Computed values

Formula; Space group; Method; Result
Cs3RbF4; I4/mmm; r²SCAN; "electron density of states mass 0.44 m_e; effective density of conduction states at 300 K 7.2e+18 per cm³; distance to the next conduction band 0.35 eV; hole mass 2.2 m_e; hole density of states mass 7.6 m_e; effective density of valence states at 300 K 5.2e+20 per cm³"
KNdSiSe4; P21; r²SCAN+rVV10; "electron density of states mass 2.1 m_e; effective density of conduction states at 300 K 7.9e+19 per cm³; distance to the next conduction band 0.41 eV; hole mass 0.84 m_e; hole density of states mass 2.3 m_e; effective density of valence states at 300 K 8.5e+19 per cm³"
cotunnite-type magnesium hydride; -; r²SCAN; "electron density of states mass 1.4 m_e; effective density of conduction states at 300 K 3.9e+19 per cm³; distance to the next conduction band 0.00 eV; hole mass 0.59 m_e; hole density of states mass 1.1 m_e; effective density of valence states at 300 K 3e+19 per cm³"
Hg2SiF8; C2/m; r²SCAN; "electron density of states mass 0.52 m_e; effective density of conduction states at 300 K 9.5e+18 per cm³; distance to the next conduction band 2.22 eV; hole mass 2.6 m_e; hole density of states mass 16 m_e; effective density of valence states at 300 K 1.7e+21 per cm³"
Cr2La2SrO7; I4/mmm; r²SCAN+U; "electron density of states mass 1.1 m_e; effective density of conduction states at 300 K 3e+19 per cm³; distance to the next conduction band of its spin 0.63 eV; hole mass 3.3 m_e; hole density of states mass 5.2 m_e; effective density of valence states at 300 K 2.9e+20 per cm³"
NpI2Br2; P2/m; r²SCAN+rVV10; "electron density of states mass 16 m_e; effective density of conduction states at 300 K 1.7e+21 per cm³; distance to the next conduction band of its spin 0.00 eV; hole mass 1.7 m_e; hole density of states mass 4.3 m_e; effective density of valence states at 300 K 2.2e+20 per cm³"
Cu2CaSrH6; C2/c; r²SCAN; "electron density of states mass 0.43 m_e; effective density of conduction states at 300 K 7.2e+18 per cm³; distance to the next conduction band 1.27 eV; hole mass 0.65 m_e; hole density of states mass 0.97 m_e; effective density of valence states at 300 K 2.4e+19 per cm³"
AlInCa2F8; P2/m; r²SCAN; "electron density of states mass 1.0 m_e; effective density of conduction states at 300 K 2.6e+19 per cm³; distance to the next conduction band 2.48 eV; hole mass 2.2 m_e; hole density of states mass 3.6 m_e; effective density of valence states at 300 K 1.7e+20 per cm³"